Computed values

## strontium magnesium fluoride (SrMgF4) (Cmc2_1), aluminum replacing magnesium, in the growth that favours it most
r²SCAN with HSE06 band edges results
formation energy with Fermi level in mid gap: -2.19 eV

## ordered NbTe0.5S1.5 (Pm)
r²SCAN+rVV10 results
exfoliation energy: 21.7 meV/Å²
exfoliation energy: 73 meV/atom
exfoliation energy from a better stacking: 22.1 meV/Å²
layer step in vacuum level: 0.51 eV

## Bi2TeS2(0001) surface (R3m)
r²SCAN+rVV10 results
surface energy: 0.2 J/m2

## Ca13Mg2 intermetallic (P-1)
r2SCAN results
nearest neighbours (Ca–Mg): 3.44 Å
nearest neighbours (Ca–Ca): 3.57 Å

## Fm-3m BaO(100) covered by Pca2_1 Bi2MoO6(100)
r²SCAN+rVV10 results
work of separation: 1.20 J/m²
shortest distance across: 2.11 Å
interface dipole: 2.56 eV

## SrLaO2(O2) (Cm)
r2SCAN results
remark: without LO-TO splitting
highest zone-center phonon: 1158 cm-1

## Fe3Rh3Pd2 intermetallic (Immm)
r2SCAN results
log moment slope with log volume: 0.31
hydrostatic bulk modulus: 196 GPa

## ScSbSeTe2 (C2/m), two-dimensional (2D) nanosheet, 2 layers
LDA results
surface ionization energy: 5.3 eV

## PbFCl-type zirconium oxysulfide
r2SCAN results
rms displacement along one axis at 298 K (Zr): 0.057 Å
rms displacement along one axis at 298 K (O): 0.064 Å
rms displacement along one axis at 298 K (S): 0.067 Å

## YRuSi (Pnma)
r2SCAN results
field gradient Vzz (Si): 2.12 ×10²¹ V/m²
field gradient's asymmetry (Si): 0.33

## GaAl4Sb5 (Imm2), Al vacancy, site 4d at 0 0.4 0.0
r²SCAN+rVV10 with HSE06 band edges results
remark: further charges may be stable
unpaired electrons (charge +1): 0.00
unpaired electrons (charge -1): 2
unpaired electrons (charge -2): 1
unpaired electrons (charge -3): 0.00

## alpha-platinum dioxide (P6_3mc), vanadium replacing platinum, in equilibrium with the phases into which the crystal would decompose
r²SCAN+rVV10 with HSE06 band edges results
formation energy with Fermi level in mid gap: 1.59 eV